1T-VSe2, double counting: fixed, bands: r2scan, kelvin: 600 | r2SCAN+DMFT at 600 K with a fixed double counting | proportion of states on the magnetic ions at the poorer edge of the DMFT band gap, defined as 0 if the gap is absent or set by a broad band 0.00 %